First-principles data

compound  space group  case  theory  remark  result
AgSb<sub>2</sub>F<sub>12</sub>  P-1  -  r2SCAN+rVV10 and HSE06  -  high-frequency relative permittivity 2.29; ionic dielectric constant ε<sub>ion</sub> 2.49; refractive index (RI) 1.51; birefringence δ 0.091; sub-gap reflectivity R 0.042; electronic dipole polarizability 14.7 Å³ per formula unit
Ta<sub>0.54</sub>Si<sub>0.18</sub>Hf<sub>0.17</sub>Al<sub>0.11</sub>O<sub>2.215</sub> glass  -  -  r2SCAN+rVV10  a learned potential made the glass; this method failed its lab check; its conductivities tend to be low  600 K thermal conductivity by the Allen-Feldman (AF) method 0.769 W/(m K)
HfCoGe  Pnma  +1.2% (001) biaxial strain  MACE-MPA-0 (machine-learned potential)  -  strain-induced change in total energy 3.288 meV per atom; mean in-plane stress σ<sub>∥</sub> (positive = tensile) 2.851 GPa
(0 1 0) NaGe<sub>3</sub>P<sub>3</sub> surface  Pmc2<sub>1</sub>  -  DFT (r2SCAN)  -  VBM depth below vacuum 4.76 eV
MnFe4Pt3  Pm  -  BLYP  -  magnetic moment 0.00 μ_B/atom
HgIr(PO<sub>4</sub>)<sub>2</sub>  C2/m  -  DFT (r2SCAN)  -  Hg 5d PDOS at E<sub>F</sub> (states/eV/Hg atom) 0.006; Ir 5d PDOS at E<sub>F</sub> (states/eV/Ir atom) 1.40; P 3p PDOS at E<sub>F</sub> (states/eV/P atom) 0.013; O 2p PDOS at E<sub>F</sub> (states/eV/O atom) 0.11
Ba<sub>4</sub>Mg<sub>4</sub>Cu<sub>3</sub>Ag  I4mm  -  PET-MAD-S 1.6 (machine-learned potential)  -  formation enthalpy -0.09 eV/atom
SrAlBr<sub>6</sub>  Fm-3m  -  rSCAN  doubtful: it includes the strain energy of another functional's geometry  formation enthalpy -1.43 eV/atom
K<sub>2</sub>Sn<sub>4</sub>SeS<sub>7</sub>  P1  -  DFT (r2SCAN)  -  cell volume per atom 30.3 Å^3/atom
TiMo<sub>7</sub>  P4/mmm  -  DFT (r2SCAN)  -  Ti 3d PDOS per atom integrated over occupied states 2.8; normalized first moment of the occupied Ti 3d projected density of states about E<sub>F</sub> -1.78 eV; Mo 4d PDOS per atom integrated over occupied states 5.2; normalized first moment of the occupied Mo 4d projected density of states about E<sub>F</sub> -2.61 eV
AgCu<sub>2</sub>TeO<sub>6</sub>  C2/c  -  DFT (r2SCAN)  -  electron mass in a direction 4° away from the perpendicular to the b–c plane 2.4 m0; effective mass of electrons at an angle of 4° to the crystallographic c axis 5.8 m0; electron m* (∥ b) 7.3 m0
Sc2(SO4)3  R-3c  holes  HSE06 + SOC  -  thermopower at room temperature for a doping level of 1e+18 cm⁻³ 618 μV K⁻¹; thermopower at room temperature for a doping level of 1e+19 cm⁻³ 421 μV K⁻¹; thermopower at room temperature for a doping level of 1e+20 cm⁻³ 231 μV K⁻¹; thermopower at room temperature for a doping level of 1e+21 cm⁻³ 87 μV K⁻¹
alpha-Fe<sub>6</sub>Ga<sub>5</sub>  -  -  DFT (r2SCAN)  -  largest atom-resolved magnetic moment 2.74 μ_B; saturation magnetisation μ_0M_s 1.20 T; absolute spin polarisation at the Fermi level 42 %; E(lowest non-FM order) − E(FM) 83 meV per magnetic atom
K4Sc3US8  #166  -  DFT (r2SCAN)  -  magnetic moment 0.19 μ_B/atom
Li<sub>8</sub>Mn<sub>4</sub>O<sub>11</sub>  P1  -  r2SCAN+U  -  Mn 3d PDOS per atom integrated over occupied states 4.9; mean energy of the filled manganese 3d states measured from the valence band edge -3.84 eV; O 2p PDOS per atom integrated over occupied states 5.2; mean energy of the filled oxygen 2p states measured from the valence band edge -3.02 eV
InSn<sub>2</sub>Se<sub>4</sub>  R-3m  start: r²SCAN  G0W0 from r2SCAN  -  τ<sub>e</sub> at 2 eV (G₀W₀) 11.7 fs; G0W0 electron inelastic scattering length at 2 eV 4.9 nm; τ<sub>h</sub> at 2 eV (G₀W₀) 5.3 fs; hot-hole inelastic mean free path λ<sub>h</sub> at 2 eV from one-shot GW 2.3 nm; G0W0 electron inelastic scattering length at 5 eV 1.0 nm
HfTaC<sub>2</sub>  R-3m  -  r2SCAN, from the optical spectrum  -  Drude plasma frequency 6.44 eV
SrAlCmO<sub>4</sub>  I4mm  -  DFT (r2SCAN)  -  energy above the hull (EAH) 3 meV per atom; cohesive energy (E<sub>coh</sub>) 6.29 eV/atom; crystallographic density D<sub>x</sub> 8.25 g/cc; net magnetic moment 0.00 μB per formula unit; ΔH<sub>f</sub> (incl. SOC) -3.349 eV/atom
LiCa<sub>2</sub>Si<sub>2</sub>  C2/m  -  DFT (r2SCAN)  -  compression modulus 45 GPa
(0 1 0) Sc<sub>4</sub>Sb<sub>3</sub>Te surface  Cmmm  -  RPBE  -  RPBE E<sub>ads</sub>(N<sub>2</sub>, molecular) -0.14 eV
Sr3LaIr8  R3m  -  DFT (r2SCAN)  -  La 5d PDOS per atom integrated over occupied states 2.3; normalized first moment of the occupied La 5d projected density of states about E<sub>F</sub> -2.88 eV; La 4f PDOS per atom integrated over occupied states 0.3; normalized first moment of the occupied La 4f projected density of states about E<sub>F</sub> -1.82 eV; Ir 5d PDOS per atom integrated over occupied states 8.1; normalized first moment of the occupied Ir 5d projected density of states about E<sub>F</sub> -2.53 eV
Ag<sub>2</sub>Au<sub>3</sub>F<sub>6</sub>  R-3c  -  hybrid DFT (HSE06)  -  theoretical fundamental gap including spin–orbit effects 0.00 eV
Ta2Ni3Al  P63/mmc  -  DFT (r2SCAN)  -  theoretical electronic band gap 0.00 eV
C<sub>13</sub>H<sub>13</sub>NO<sub>2</sub>  P-1  -  r2SCAN+rVV10  -  energy above the hull (EAH) 157 meV per atom; cohesive energy (E<sub>coh</sub>) 5.05 eV/atom; crystallographic density D<sub>x</sub> 1.44 g/cc
Sr<sub>2</sub>Al<sub>3</sub>Zn  R-3m  -  PBEsol+D3(BJ)+SOC  -  theoretical electronic band gap 0.00 eV
SbSe2  C2/m  -  r2SCAN+rVV10  -  formation enthalpy -0.24 eV/atom
CuInSiTe4  I-4  Zn substituting for In, 1 in 5  MACE-MPA-0 (machine-learned potential)  -  substitution energy 0.06 eV
CuPtTe<sub>4</sub>  P2/m  -  r2SCAN+rVV10  metallic, and in good metals electrons carry most of the heat  Pugh's ductility index (B/G) 1.71; v<sub>l</sub> 3.25 km/s; shear wave velocity 1.86 km/s; Debye sound velocity v<sub>D</sub> 2.07 km/s; Debye temperature 213 K; amorphous limit of the lattice thermal conductivity 0.46 W/(m K)
Sr2Ag2NiO2Se2  I4/mmm  -  DFT (r2SCAN)  -  energy above the hull (EAH) 22 meV per atom; cohesive energy (E<sub>coh</sub>) 4.24 eV/atom; crystallographic density D<sub>x</sub> 6.52 g/cc
Ba<sub>5</sub>Ga  P4/mmm  -  r2SCAN+D3(BJ)  doubtful: it includes the strain energy of another functional's geometry  formation enthalpy -0.11 eV/atom
ZnMnSnSe<sub>4</sub>  Imma  -  DFT (r2SCAN)  -  compression modulus 62 GPa
CoNi<sub>6</sub>Ga  P4/mmm  double counting: fixed, bands: pbesol, kelvin: 600  PBEsol+DMFT at 600 K with a fixed double counting  -  DMFT magnetic-ion character of the band-edge states (lesser of the two edge values, 0 if there is no gap or a broad band defines it) 0.00 %